DFT results

| Crystal | Symmetry | Functional | Remark | Result |
|---|---|---|---|---|
| Sc5Au4In | P4/mmm | DFT-PBEsol | - | unit cell volume 194.7 Å³; number of atoms in the cell 10; volume per atom 19.47 Å³ |
| InBi2S4Cl | C2/m | vdW-DF3-opt1 | - | cell volume V 367.0 Å³; number of atoms in the cell 16 |
| FeCsIO6 | P312 | DFT-r2SCAN | - | volume of the conventional unit cell (Z = 1) 151.7 Å³ |
| Y6O10 | C2/m | DFT-r2SCAN | - | unit cell volume 427.8 Å³; number of formula units Z 2 |
| Au5Al | P4/mmm | DFT-HSE06 | doubtful: it relaxed to a cell whose proportions differ from the given one's by over 8% | volume of the unit cell 102.4 Å³; number of formula units Z 1 |
| InRuHfSc | P4mm | r2SCANh | - | volume of the conventional unit cell 76.08 Å³; number of formula units Z 1 |
| AlGaBa | Cm | DFT-r2SCAN | - | unit cell volume 336.5 Å³; number of formula units Z 4; volume per atom 28.04 Å³ |
| Cs2TeS2 | Cmc21 | r2SCAN+rVV10 | - | unit-cell volume (Z = 4) 711.2 Å³; volume per atom 35.56 Å³ |
| Ru3ThSi2 | P6/mmm | PET-OMat-S (machine-learned potential) | - | conventional cell volume 99.40 Å³; number of atoms in the cell 6 |
| PbBa3F8 | I4/mmm | DFT-r2SCAN | - | unit-cell volume (24 atoms) 459.8 Å³ |
| Be8Os3B6 | Cm | DFT-r2SCAN | - | volume of the unit cell (34 atoms) 274.0 Å³ |
| CS2 | P42/mnm | r2SCAN+D3(BJ) | - | cell volume 161.5 Å³; number of formula units Z 2 |